Computed values

linear response in r²SCAN gives CaMgAl4 (space group F-43m) an electron-phonon coupling constant λ of 0.52.

linear response in r²SCAN predicts that Y5SeS4 (space group #87) has an electron-phonon coupling constant λ of 0.73.

linear response in r²SCAN gives AcGe3 (space group #194) an electron-phonon coupling constant λ of 0.79.

linear response in PBEsol gives Ti5ON4 (space group #71) an electron-phonon coupling constant λ of 1.00.